1. aluminium sulfide in Cc, monoclinic: r²SCAN+D3(BJ) direction-averaged optical dielectric constant 4.518, orientationally averaged refractive index in the long-wavelength limit 2.126
2. Li<sub>2</sub>PbSnS<sub>2</sub>Se<sub>2</sub> in C2, monoclinic: PBEsol direction-averaged optical dielectric constant 8.675, orientationally averaged refractive index in the long-wavelength limit 2.945
3. MgCdSSe in P3m1, trigonal, at 1 GPa: r²SCAN+D4 direction-averaged optical dielectric constant 4.819, orientationally averaged refractive index in the long-wavelength limit 2.195
4. YScGa<sub>2</sub>N<sub>4</sub> (yttrium scandium gallium nitride) in C2/m, monoclinic: N12 direction-averaged optical dielectric constant 8.995, orientationally averaged refractive index in the long-wavelength limit 2.999
5. bismuth(III) selenide in P2<sub>1</sub>/m, monoclinic, biaxially strained by -1.5% in the (100) plane: PBEsol (remark: doubtful) direction-averaged optical dielectric constant 16.50, orientationally averaged refractive index in the long-wavelength limit 4.063; vs experimental value: unstrained Bi2Se3 (R-3m): electronic permittivity = 29 (in the basal plane)
6. Hf3GeO8 in I-42m: PBEsol direction-averaged optical dielectric constant 4.948, orientationally averaged refractive index in the long-wavelength limit 2.224, birefringence (n<sub>e</sub> − n<sub>o</sub>) -0.084
7. Cs<sub>3</sub>Ga<sub>3</sub>Sb<sub>2</sub>AsH<sub>3</sub> in R3, rhombohedral: PBEsol (remark: doubtful) direction-averaged optical dielectric constant 9.525, orientationally averaged refractive index in the long-wavelength limit 3.086
8. CuCNSe in P6<sub>3</sub>mc, hexagonal: r2SCAN direction-averaged optical dielectric constant 4.549, orientationally averaged refractive index in the long-wavelength limit 2.133, birefringence (n<sub>e</sub> − n<sub>o</sub>) 0.436
9. H<sub>2</sub>CdO<sub>2</sub> in Cm, monoclinic, biaxially strained by +3% in the (001) plane: LDA direction-averaged optical dielectric constant 3.565, orientationally averaged refractive index in the long-wavelength limit 1.888; vs experimental value: unstrained H2CdO2 (P-3m1): refractive index = 1.802 (at 589 nm, middle principal value)
10. LaLuCu<sub>2</sub>O<sub>2</sub>Se<sub>2</sub> in P4mm, tetragonal: PBEsol+U (remark: doubtful) direction-averaged optical dielectric constant 8.228, orientationally averaged refractive index in the long-wavelength limit 2.869
11. Cu<sub>2</sub>ScAlO<sub>4</sub> (copper scandium aluminum oxide) in R-3m, rhombohedral, 1/1 SL: PBEsol direction-averaged optical dielectric constant 5.904, average κ<sub>L</sub> at 300 K 11.81 W m-1 K-1, κ<sub>lat</sub> ⊥ c at 300 K 11.53 W m-1 K-1, phonon thermal conductivity along the c-axis at 300 K 12.39 W m-1 K-1, lattice thermal conductivity (κ<sub>xx</sub> + κ<sub>yy</sub> + κ<sub>zz</sub>)/3 at 300 K with one isotope per element 11.95 W m-1 K-1, orientationally averaged refractive index in the long-wavelength limit 2.430
12. Mg<sub>4</sub>Se<sub>3</sub>Te in Cm, monoclinic, ε_[010] = +0.5%, uniaxial: PBEsol+D3(BJ)-ATM direction-averaged optical dielectric constant 5.027, orientationally averaged refractive index in the long-wavelength limit 2.242
13. SrCaNCl in R3m, rhombohedral: r2SCAN direction-averaged optical dielectric constant 4.313, orientationally averaged refractive index in the long-wavelength limit 2.077
14. RbPbTlBr<sub>6</sub> (rubidium lead thallium bromide) in P312, trigonal, biaxially strained by +1.5% in the (11-20) plane: PBEsol direction-averaged optical dielectric constant 3.664, orientationally averaged refractive index in the long-wavelength limit 1.914
15. BaSr<sub>3</sub>O<sub>4</sub> (barium strontium oxide) in Pm-3m, cubic: r²SCAN+D3(BJ)-ATM direction-averaged optical dielectric constant 3.625, orientationally averaged refractive index in the long-wavelength limit 1.904, birefringence (n<sub>e</sub> − n<sub>o</sub>) 0.000
16. Ba<sub>2</sub>CdB<sub>2</sub>O<sub>6</sub> in C2/m, monoclinic, +3% strain along [010], no Poisson relaxation: N12 direction-averaged optical dielectric constant 3.405, orientationally averaged refractive index in the long-wavelength limit 1.845
17. Br4Cl2InLi2Rb in P-1, triclinic: PBEsol direction-averaged optical dielectric constant 2.974, orientationally averaged refractive index in the long-wavelength limit 1.724
18. KBrCl<sub>2</sub> in P6<sub>3</sub>/mmc, hexagonal: r²SCAN+D3(BJ) direction-averaged optical dielectric constant 2.560, orientationally averaged refractive index in the long-wavelength limit 1.600, birefringence (n<sub>e</sub> − n<sub>o</sub>) 0.558
19. In<sub>2</sub>GaAlP<sub>4</sub> (indium gallium aluminum phosphide) in I-4, tetragonal: r2SCAN direction-averaged optical dielectric constant 8.948, orientationally averaged refractive index in the long-wavelength limit 2.991
20. CaTlSbBr<sub>2</sub>Cl<sub>4</sub> in C2, monoclinic: r2SCAN direction-averaged optical dielectric constant 3.523, orientationally averaged refractive index in the long-wavelength limit 1.877
21. CdHgZn<sub>2</sub>S<sub>4</sub> (cadmium mercury zinc sulfide) in Cm, monoclinic, ε_[010] = -1.5%, uniaxial: PBEsol (remark: doubtful) direction-averaged optical dielectric constant 7.042, orientationally averaged refractive index in the long-wavelength limit 2.654
22. Sr<sub>2</sub>BiSbO<sub>6</sub> in R3, rhombohedral: PBEsol direction-averaged optical dielectric constant 4.459, orientationally averaged refractive index in the long-wavelength limit 2.111, birefringence (n<sub>e</sub> − n<sub>o</sub>) -0.190
23. SrCa<sub>2</sub>I<sub>6</sub> (strontium calcium iodide) in P-6, hexagonal: r2SCAN direction-averaged optical dielectric constant 4.480, orientationally averaged refractive index in the long-wavelength limit 2.117, birefringence (n<sub>e</sub> − n<sub>o</sub>) -0.024
24. stannite copper zinc silicon sulfide in I-42m, tetragonal: AK13 direction-averaged optical dielectric constant 6.114, orientationally averaged refractive index in the long-wavelength limit 2.473, birefringence (n<sub>e</sub> − n<sub>o</sub>) 0.089